DFT results

We ran r²SCAN+rVV10 on Cu2TiSe3 in P2_1/m, No. 11 and found that its monolayer thickness t (top to bottom atomic plane) is 3.35 Å, its lattice strain on going from bulk to free-standing monolayer is 0.0 %, its bulk interlayer spacing is 6.17 Å and its shortest distance between atoms in adjacent layers is 3.61 Å.

When PtGeF6 in C2/m is calculated with r²SCAN+rVV10, the monolayer thickness t (top to bottom atomic plane) is 2.71 Å, the bulk interlayer spacing is 4.21 Å and the shortest distance between atoms in adjacent layers is 2.78 Å.